Calculated properties

orthorhombic intermetallic Nb2VW3Mo6 (Immm) | DFT-r2SCAN | ratio of absorption cross-section to particle volume for a small sphere suspended in water at wavelengths of 400 to 700 nm: 10 μm²/μm³ | ratio of absorption cross-section to particle volume for a small sphere suspended in water at wavelengths of 700 to 1350 nm: 3.8 μm²/μm³
tetragonal lanthanum platinum copper germanide LaPtCuGe2 (P4/nmm) | DFT-r2SCAN | ratio of absorption cross-section to particle volume for a small sphere suspended in water at wavelengths of 400 to 700 nm: 18 μm²/μm³ | ratio of absorption cross-section to particle volume for a small sphere suspended in water at wavelengths of 700 to 1350 nm: 7.9 μm²/μm³
monoclinic intermetallic Pd8AgGa2 (C2/m) | DFT-r2SCAN | ratio of absorption cross-section to particle volume for a small sphere suspended in water at wavelengths of 400 to 700 nm: 20 μm²/μm³ | ratio of absorption cross-section to particle volume for a small sphere suspended in water at wavelengths of 700 to 1350 nm: 4.5 μm²/μm³
orthorhombic yttrium platinum germanide Y3Pt7Ge2 (Cmmm) | DFT-r2SCAN | ratio of absorption cross-section to particle volume for a small sphere suspended in water at wavelengths of 400 to 700 nm: 15 μm²/μm³ | ratio of absorption cross-section to particle volume for a small sphere suspended in water at wavelengths of 700 to 1350 nm: 4.9 μm²/μm³
tetragonal intermetallic Mg2Au6Zn (P4_2/mnm) | DFT-r2SCAN | ratio of absorption cross-section to particle volume for a small sphere suspended in water at wavelengths of 400 to 700 nm: 21 μm²/μm³ | ratio of absorption cross-section to particle volume for a small sphere suspended in water at wavelengths of 700 to 1350 nm: 1.7 μm²/μm³
monoclinic intermetallic Zr2RhGa2 (C2/m) | DFT-r2SCAN | ratio of absorption cross-section to particle volume for a small sphere suspended in water at wavelengths of 400 to 700 nm: 16 μm²/μm³ | ratio of absorption cross-section to particle volume for a small sphere suspended in water at wavelengths of 700 to 1350 nm: 5.3 μm²/μm³
cubic silver cobalt selenide AgCo4Se8 (F-43m) | DFT-r2SCAN | ratio of absorption cross-section to particle volume for a small sphere suspended in water at wavelengths of 400 to 700 nm: 19 μm²/μm³ | ratio of absorption cross-section to particle volume for a small sphere suspended in water at wavelengths of 700 to 1350 nm: 8.7 μm²/μm³
rhombohedral intermetallic V3Fe4Ga (R-3m) | DFT-r2SCAN | ratio of absorption cross-section to particle volume for a small sphere suspended in water at wavelengths of 400 to 700 nm: 11 μm²/μm³ | ratio of absorption cross-section to particle volume for a small sphere suspended in water at wavelengths of 700 to 1350 nm: 4.6 μm²/μm³
orthorhombic intermetallic NbRuPt (Cmcm) | DFT-r2SCAN | ratio of absorption cross-section to particle volume for a small sphere suspended in water at wavelengths of 400 to 700 nm: 8.7 μm²/μm³ | ratio of absorption cross-section to particle volume for a small sphere suspended in water at wavelengths of 700 to 1350 nm: 3.2 μm²/μm³
SrMg11Ag (C2/m) | DFT-r2SCAN | ratio of absorption cross-section to particle volume for a small sphere suspended in water at wavelengths of 400 to 700 nm: 10 μm²/μm³ | ratio of absorption cross-section to particle volume for a small sphere suspended in water at wavelengths of 700 to 1350 nm: 2.5 μm²/μm³
rhombohedral intermetallic Y2Rh3Au (R-3m) | DFT-r2SCAN | ratio of absorption cross-section to particle volume for a small sphere suspended in water at wavelengths of 400 to 700 nm: 14 μm²/μm³ | ratio of absorption cross-section to particle volume for a small sphere suspended in water at wavelengths of 700 to 1350 nm: 4.2 μm²/μm³
monoclinic BiY6As2Se3 (C2/m) | r2SCAN+rVV10 | ratio of absorption cross-section to particle volume for a small sphere suspended in water at wavelengths of 400 to 700 nm: 11 μm²/μm³ | ratio of absorption cross-section to particle volume for a small sphere suspended in water at wavelengths of 700 to 1350 nm: 21 μm²/μm³
monoclinic Ag2TeS3 (C2/c) | DFT-r2SCAN | ratio of absorption cross-section to particle volume for a small sphere suspended in water at wavelengths of 400 to 700 nm: 10 μm²/μm³ | ratio of absorption cross-section to particle volume for a small sphere suspended in water at wavelengths of 700 to 1350 nm: 2.4 μm²/μm³
tetragonal intermetallic SrCa2Mg2 (P4/mbm) | DFT-r2SCAN | ratio of absorption cross-section to particle volume for a small sphere suspended in water at wavelengths of 400 to 700 nm: 46 μm²/μm³ | ratio of absorption cross-section to particle volume for a small sphere suspended in water at wavelengths of 700 to 1350 nm: 5.8 μm²/μm³
orthorhombic intermetallic Ag3Au5 (Pmm2) | DFT-r2SCAN | ratio of absorption cross-section to particle volume for a small sphere suspended in water at wavelengths of 400 to 700 nm: 35 μm²/μm³ | ratio of absorption cross-section to particle volume for a small sphere suspended in water at wavelengths of 700 to 1350 nm: 0.91 μm²/μm³
tetragonal intermetallic Ir2WAl (P4/mmm) | DFT-r2SCAN | ratio of absorption cross-section to particle volume for a small sphere suspended in water at wavelengths of 400 to 700 nm: 9.2 μm²/μm³ | ratio of absorption cross-section to particle volume for a small sphere suspended in water at wavelengths of 700 to 1350 nm: 5.6 μm²/μm³